compound; symmetry; theory; absorption cross section per unit volume of a small sphere in water from 400 to 700 nm [μm²/μm³]; absorption cross section per unit volume of a small sphere in water from 700 to 1350 nm [μm²/μm³]
La₃MgN₃; P4/mmm, #123; r2SCAN; 14; 12
MgMnRh₂C; P4/mmm, #123; r2SCAN; 14; 5.2
Sr₂ZnPtO₆; I4/m, #87; r2SCAN; 8.0; 12
ScMgZn11; C2/m; r2SCAN; 8.1; 3.6